{"formula": "orthorhombic tridymite (SiO2)", "sg": "No. 20", "xc": "PBE", "unit cell volume [Å³]": 377.1, "number of formula units Z": 8, "volume per atom [Å³]": 15.71}
{"formula": "monoclinic Ba2Mn3CoAs4", "sg": "No. 15", "xc": "r2SCAN", "conventional cell volume [Å³]": 910.8, "number of formula units Z": 4}
{"formula": "rhombohedral Mg3Al2Se6", "sg": "No. 166", "xc": "r²SCAN+rVV10", "unit-cell volume (hexagonal axes) [Å³]": 746.5, "number of formula units Z": 3, "volume per atom [Å³]": 22.62}
{"formula": "monoclinic In3Ga2As5", "sg": "No. 5", "xc": "r2SCAN", "unit-cell volume [Å³]": 520.9, "number of formula units Z": 2}
{"formula": "pyrochlore Lu2Ti2O7", "sg": "No. 227", "xc": "PBEsol", "conventional cell volume [Å³]": 993.1, "number of atoms in the cell": 88, "volume per atom [Å³]": 11.29}
{"formula": "tetragonal TaNi2Cu", "sg": "No. 123", "xc": "MACE-MPA-0 (machine-learned potential)", "volume of the unit cell (Z = 1) [Å³]": 51.47}
{"formula": "monoclinic PS2", "sg": "No. 12", "xc": "MACE-MPA-0+D3(BJ) (machine-learned potential)", "unit-cell volume (Z = 8) [Å³]": 512.2}
{"formula": "La4Au3Pb", "sg": "Pmm2", "xc": "PET-OMAD-S (machine-learned potential)", "volume of the conventional unit cell [Å³]": 226.4, "number of atoms in the cell": 8}
{"formula": "tetragonal CaAl2Te4", "sg": "No. 111", "xc": "PBEsol", "unit cell volume (Z = 1) [Å³]": 251.5}
{"formula": "monoclinic InVSe2", "sg": "No. 8", "xc": "r²SCAN+rVV10", "conventional cell volume [Å³]": 375.4, "number of formula units Z": 4}
{"formula": "calcite-type GaBO3", "xc": "HSE06", "unit cell volume (hexagonal axes) [Å³]": 257.4, "number of atoms in the cell": 30}
{"formula": "monoclinic BiPb2TaO6", "sg": "No. 12", "xc": "PBEsol", "conventional cell volume [Å³]": 297.4, "number of formula units Z": 2, "volume per atom [Å³]": 14.87}
{"formula": "rhombohedral TiNb2CrN4", "sg": "No. 160", "xc": "PET-OMat-S (machine-learned potential)", "unit cell volume (hexagonal axes) [Å³]": 242.0, "number of atoms in the cell": 24}
{"formula": "tetragonal RuPt", "sg": "No. 123", "xc": "PET-OMat-S (machine-learned potential)", "unit-cell volume (2 atoms) [Å³]": 29.29, "volume per atom [Å³]": 14.64}
{"formula": "FeIrO4", "sg": "P2/c", "xc": "r²SCAN+U", "unit-cell volume [Å³]": 125.4, "number of atoms in the cell": 12, "volume per atom [Å³]": 10.45}
{"formula": "trigonal V2C", "sg": "No. 164", "xc": "PBEsol", "unit-cell volume [Å³]": 31.96, "number of formula units Z": 1}
{"formula": "monoclinic ordered CsI2.5Br0.5", "sg": "No. 6", "xc": "HSE06", "unit cell volume (8 atoms) [Å³]": 478.1}
{"formula": "orthorhombic Ca2FeO4", "sg": "No. 64", "xc": "r2SCAN", "conventional cell volume [Å³]": 329.0, "number of formula units Z": 4, "volume per atom [Å³]": 11.75}
{"formula": "LuBO3", "sg": "C2/c", "xc": "r2SCAN", "volume of the conventional unit cell [Å³]": 688.8, "number of atoms in the cell": 60}
{"formula": "Li2Zn5Si5O16", "sg": "P1", "xc": "r²SCAN+U", "unit-cell volume [Å³]": 338.0, "number of formula units Z": 1, "volume per atom [Å³]": 12.07}
{"formula": "cubic Ti", "sg": "No. 225", "xc": "WC", "volume of the conventional unit cell (4 atoms) [Å³]": 67.01}
{"formula": "rhombohedral In2Al2AsBi3", "sg": "No. 160", "xc": "PET-MAD-S 1.6 (machine-learned potential)", "unit-cell volume (hexagonal axes) [Å³]": 784.0, "number of formula units Z": 3}
{"formula": "orthorhombic Pr3Lu3CrSbTe", "sg": "No. 58", "xc": "r2SCAN", "volume of the unit cell [Å³]": 1086, "number of formula units Z": 4, "volume per atom [Å³]": 30.18}
{"formula": "L21 Ni2TaAl", "xc": "vdW-DF-cx", "unit-cell volume (16 atoms) [Å³]": 208.6}